When Ca2SrBaO2Se2 (space group No. 156) is calculated with MACE-MPA-0 (machine-learned potential), the unit cell volume is 214.9 Å³ and the number of formula units Z is 1.
When anticotunnite Mg2Si is calculated with r²SCAN, the unit cell volume is 234.6 Å³ and the number of formula units Z is 4.
When In3Rh4Sc (space group No. 166) is calculated with HSEsol, the unit cell volume (hexagonal axes, Z = 3) is 380.7 Å³ and the volume per atom is 15.86 Å³.
When Ga2NP (space group No. 187) is calculated with PBE+D3(BJ), the unit cell volume (4 atoms) is 78.11 Å³.
We ran GGA-PBEsol on CaLaIr4As4 (space group P4/mmm) and found that its unit cell volume is 188.6 Å³, its number of atoms in the cell is 10 and its volume per atom is 18.86 Å³.
When WSnS2Se2 (space group No. 156) is calculated with rVV10, the unit cell volume (6 atoms) is 135.8 Å³.
When ZnCdSSe (space group No. 156) is calculated with MACE-MPA-0 (machine-learned potential), the unit cell volume is 100.1 Å³, the number of formula units Z is 1 and the volume per atom is 25.03 Å³.
We ran r2SCAN+SOC on PtZr2Si2 (space group No. 127) and found that its unit cell volume is 167.9 Å³, its number of formula units Z is 2 and its volume per atom is 16.79 Å³.
We ran r2SCAN+rVV10 on InBa5I4 (space group No. 87) and found that its unit cell volume is 875.8 Å³, its number of atoms in the cell is 20 and its volume per atom is 43.79 Å³.
We ran EAM (force field) on CuAu3 (space group No. 59) and found that its unit cell volume is 126.1 Å³, its number of atoms in the cell is 8 and its volume per atom is 15.76 Å³.
We ran r2SCAN+U on BiCuTeO6 (space group P2/c) and found that its unit cell volume (Z = 4) is 498.2 Å³.
When CuRh2Sr2 (space group No. 71) is calculated with r²SCAN, the unit cell volume is 221.6 Å³ and the number of formula units Z is 2.
When AlCoLa (space group No. 12) is calculated with r²SCAN, the unit cell volume is 241.8 Å³ and the number of formula units Z is 4.
We ran r²SCAN on Ba8PbW16O72Te7 (space group No. 8) and found that its unit cell volume (208 atoms) is 3110 Å³.
When MoWO6 (space group No. 62) is calculated with HSE, the unit cell volume is 455.4 Å³, the number of formula units Z is 4 and the volume per atom is 14.23 Å³.
We ran GGA-PBEsol on PdPt2Co (space group No. 123) and found that its unit cell volume is 55.40 Å³ and its number of formula units Z is 1.
We ran r²SCAN on CaSr2F6 (space group No. 71) and found that its unit cell volume is 274.3 Å³ and its number of atoms in the cell is 18.
When Sc6Sb3AsSe2 (space group No. 12) is calculated with r²SCAN, the unit cell volume is 548.6 Å³ and the number of formula units Z is 2.
We ran r2SCAN+rVV10 on LaInSb2 (space group P21/m) and found that its unit cell volume (8 atoms) is 234.6 Å³.
When Pb4Te3Se (space group No. 221) is calculated with HSE, the unit cell volume is 267.0 Å³ and the number of formula units Z is 1.
We ran rev-vdW-DF2 on Pb2Au2ScY (space group No. 156) and found that its unit cell volume is 142.3 Å³ and its number of atoms in the cell is 6.
When Cu4LiAl (space group C2/m) is calculated with PET-OMAD-S (machine-learned potential), the unit cell volume is 142.7 Å³ and the number of atoms in the cell is 12.
When Mo5Ti3 (space group No. 65) is calculated with GGA-PBEsol, the unit cell volume (Z = 2) is 244.2 Å³.
We ran r2SCAN+D4 on AlB2-type YSi2 and found that its unit cell volume is 56.67 Å³ and its number of formula units Z is 1.